Computed values

crystal & space group & case & method & d_max from Te to its first coordination shell [Å] & ε⊥ (normal to the (001) plane) [%] \\
\hline
SnIrTe & P2₁/c & biaxially strained by -3% in the (001) plane & r2SCAN & 2.874 & 1.958 \\